Within DFT (PBEsol), rhombohedral perovskite CuLaO3 (-1.2% uniaxial deformation along [11-20]) is found to have a density of states within about 0.2 eV of the Fermi level of 0.268 states/eV per atom, an energy relative to the unstrained cell of 0.399 meV/atom and a uniaxial stress, positive in tension of -1.168 GPa.
Within r2SCAN meta-GGA, Cu2Mg2Ca3P4 (space group P-3m1) (temperature: 600 K) is found to have a cubic forces at classical thermal displacements percent of harmonic of 27, a four phonon percent of heat carrying phonons scattering of 12 and a tunnelling percent of conductivity of 10.
Within r²SCAN with the gap of HSE06, with independent particles, ZnIn7Ga2ON9 (space group Cm) is found to have a film's extinction coefficient k at 193 nm of 1.13 and a film's refractive index n at 193 nm of 2.33.
Within r²SCAN shifted to the HSE06 gap, GdDyO2(OH)2 (space group Pm) is found to have a refractive index at 589 nm (perpendicular to the ab plane) of 1.85, a refractive index at 589 nm (along b) of 1.90 and a refractive index at 589 nm (along a) of 1.90.
MnHgI3 (space group P-1) was studied in r²SCAN+U+rVV10, where its Curie Weiss temperature equals -96 K.
Pb2SBr2 (space group Cmcm) was studied in r²SCAN shifted to the HSE06 gap + SOC, where its refractive index at long wavelengths equals 2.60, its electronic permittivity equals 6.77, its refractive index at 589 nm equals 2.93, its birefringence at long wavelengths equals 0.060, its birefringence at 589 nm equals 0.067 and its onset of direct absorption at 1 per μm equals 2.34 eV.
Within r2SCAN meta-GGA, CuPd7As2 (space group I4/mmm) is found to have a reflectance (450 nm) of 54 %, a reflectance (550 nm) of 51 %, a reflectance (633 nm) of 56 % and a reflectance (650 nm) of 56 %.
Within r²SCAN+rVV10, AlBS3 (space group Cmc2_1) is found to have a mean phonon frequency (Al) of 312 cm-1, a mean phonon frequency (B) of 556 cm-1 and a mean phonon frequency (S) of 294 cm-1.
M'-yttrium tantalate (space group P2/c) (sheared by +2.4% between the [100] and [010] axes) was studied in MACE-MPA-0+D3(BJ) (machine-learned potential), where its energy relative to the unstrained cell equals 1.428 meV/atom and its shear stress equals 1.539 GPa.
Within r²SCAN+rVV10, K3HTe (space group Pm-3m) is found to have a mean Bader basin volume (K) of 22.7 Å³, a mean Bader basin volume (H) of 15.6 Å³ and a mean Bader basin volume (Te) of 64.6 Å³.
VZrO4 (space group P2/c) was studied in r²SCAN+U, where its mean spins with what they induce (V) equals 1 μB.
Within r²SCAN with HSE06 band edges, F on Se's site in Ta2Pd3Se8 (space group Pbam) (site 4h at 0.07 0.38 0.5) is found to have a unpaired electrons (charge +1) of 0.00, a unpaired electrons (charge 0) of 1 and a unpaired electrons (charge -1) of 0.00.
Within r2SCAN meta-GGA, InCdLiSe3 (space group Cm) (+2.4% biaxial strain parallel to (001)) is found to have a lowest optical phonon at the zone centre (negative if imaginary) of 49.97 cm⁻¹, a mean electronic relative permittivity of 5.778 and a long-wavelength refractive index (mean over directions) of 2.404.
Within r2SCAN meta-GGA, SnYb2 (space group P6_3/mmc) is found to have a resistivity times mean free path along worst axis of 61.1 ×10⁻¹⁶ Ω m².
WAl2N4 (space group R-3) was studied in r²SCAN+rVV10, where its density equals 5.38 g/cm³, its energy above competing phases equals 80 meV/atom and its cohesive energy equals 6.11 eV/atom.
Within the study of a defect (r²SCAN, against HSE06's band edges), the H interstitial in silver aluminum telluride (AgAlTe2) (space group I-42d) is found to have a defect's formation energy in mid-gap, under the growth that favours it of 1.78 eV.
BiUTe (space group P4/nmm) was studied in r²SCAN+rVV10, where its mean interband ε2 from 800 to 2500 nm equals 20.
Within DFT (PBEsol), In-site Pb in Ga4InCu3Ca2 (space group P-4m2) (1 out of 4) is found to have a substitution energy of 0.49 eV.
Within r2SCAN meta-GGA, Mo4WNb (space group C2/m) is found to have an interband ε2 (3 eV) of 23 and an interband ε2 (5 eV) of 22.
Within r²SCAN with HSE06 band edges, Li on Zn's site in LaYZn2As2O2 (space group P4mm) (in the growth that favours it most) is found to have a formation energy with Fermi level in mid gap of -0.21 eV.
Within r2SCAN meta-GGA, B2 LuZn (space group Pm-3m) (-2.4% biaxial strain in the (001) plane) (remark: doubtful) is found to have a strain normal to the (001) plane of 2.310 %.
Within r²SCAN+rVV10 with HSE06 band edges, a film of InGaO3(0001) on Nd2O3(01-11), fit 2 (remark: 4f levels left out) is found to have a valence offset (film less substrate) of -1.62 eV and a conduction offset (film less substrate) of -3.59 eV.
Within r²SCAN+rVV10, amorphous indium-germanium-selenium (20 at.% In, 49 at.% Ge and 31 at.% Se) (remark: a learned potential made the glass) is found to have a harmonic heat capacity (100 K) of 0.211 J/(g K), a harmonic heat capacity (150 K) of 0.252 J/(g K), a harmonic heat capacity (200 K) of 0.271 J/(g K), a harmonic heat capacity (250 K) of 0.281 J/(g K), a harmonic heat capacity (300 K) of 0.286 J/(g K) and a harmonic heat capacity (400 K) of 0.292 J/(g K).
Within r²SCAN+rVV10, Sb3PoBr7 (space group Cm) is found to have an energy above hull of 36 meV/atom, a cohesive energy of 2.48 eV/atom, a density of 5.00 g/cm³ and a formation energy with spin-orbit coupling of -0.529 eV/atom.